According to GGA-PBEsol, Mn3Sn2S2 [R-3m] has a magnetic moment of 5.00 μB/formula unit.

According to GGA-PBEsol, Na₂CuSbS₄ [Pmm2, no. 25] (remark: doubtful: it relaxed to a cell whose proportions differ from the given one's by over 8%; another spin order may be lower) has a magnetic moment of 0.65 μB/formula unit.